DFT results

La6YIn2 (C2/m, no. 12)
functional: r2SCAN meta-GGA
Fermi-level DOS projected onto La 5d orbitals (per eV per La atom): 0.81
Fermi-level DOS projected onto La 4f orbitals (per eV per La atom): 0.096
Fermi-level DOS projected onto Y 4d orbitals (per eV per Y atom): 0.70
Fermi-level DOS projected onto In 5s orbitals (per eV per In atom): 0.020
Fermi-level DOS projected onto In 5p orbitals (per eV per In atom): 0.45

AgVO3·H2O (Pnma, no. 62), molybdenum substituting for vanadium (Mo_{V})
functional: r2SCAN+rVV10 with HSE06 band edges
number of unpaired electrons (q = +1): 0.00
number of unpaired electrons (q = 0): 1

K2PbCeS4 (P2/m, no. 10)
functional: r2SCAN+rVV10
energy separation between the two highest valence bands: 0.76 eV

Ca2GaSi2 (C2/m)
functional: r2SCAN meta-GGA
ωp: 2.75 eV
RMS Fermi velocity: 4.01 ×10⁵ m/s
ρ0λ product: 28.8 ×10⁻¹⁶ Ω m²
min. plasma freq.: 1.72 eV
largest intraband plasma frequency: 3.42 eV
ρ × λ (best axis): 20.2 ×10⁻¹⁶ Ω m²

CsNaTiO3 (Cmcm), O vacancy, site 8e at 0.29 0 0
functional: r2SCAN with HSE06 band edges
remark: further charges may be stable
(2+/1+) charge transition level above the VBM: 3.05 eV
(2+/1+) charge transition level below the CBM: 2.12 eV
(1+/0) charge transition level above the VBM: 3.70 eV
donor ionization energy (1+/0): 1.46 eV

CuAg4Ga2 (Cmmm, no. 65)
functional: r2SCAN meta-GGA
C_abs/V of a small sphere in water (400–700 nm): 18 μm²/μm³
C_abs/V of a small sphere in water (700–1350 nm): 3.0 μm²/μm³

C10H10O6 (P-1, no. 2)
functional: r2SCAN and r2SCAN+rVV10
static εr: 3

urusovite CuAlO(AsO4)
functional: r2SCAN meta-GGA
specific heat at constant volume at 298 K: 0.565 J g⁻¹ K⁻¹

AuSnS2 (R-3m, no. 166)
functional: r2SCAN+rVV10
reflectance at a wavelength of 450 nm: 24 %
reflectance at a wavelength of 550 nm: 29 %
reflectance at a wavelength of 633 nm: 31 %
reflectance at a wavelength of 650 nm: 30 %

Na4BiPu3S8 (R-3m, no. 166)
functional: r2SCAN meta-GGA
average on-site force constant of Na: 28 N/m
average on-site force constant of Bi: 95 N/m
average on-site force constant of Pu: 140 N/m
average on-site force constant of S: 83 N/m

Y2Fe5C4 (Fmmm, no. 69)
functional: r2SCAN meta-GGA
E_f: 0.0 eV per atom

AuSb2O6 (P21/c)
functional: r2SCAN meta-GGA
log-log slope of magnetic moment versus volume: -1.18
bulk modulus: 155 GPa

nickel metavanadate (C2/c, no. 15)
functional: HSE06 hybrid DFT
electronic dielectric constant: 4.09
RI: 2.02
optical anisotropy Δn: 0.090
sub-bandgap reflectance: 0.114
electronic polarizability: 14.3 Å³ per formula unit

gallium(III) phosphide
functional: full matrix elements in PBEsol, on HSE06's bands
mobility of electrons from a full-matrix-element calculation: 320 cm² V⁻¹ s⁻¹
hole mobility calculated with full matrix elements: 290 cm² V⁻¹ s⁻¹

Tl2CaNb2O7 (C2/m, no. 12)
functional: r2SCAN+rVV10
2p-projected electron count per O site in the occupied bands: 4.9
barycentre of the filled part of the O 2p band referenced to the valence band edge Ev: -2.81 eV

Sc2MnIn (P4/mmm, no. 123)
functional: r2SCAN meta-GGA
average interband dielectric loss factor ε″ over the 800–2500 nm band: 24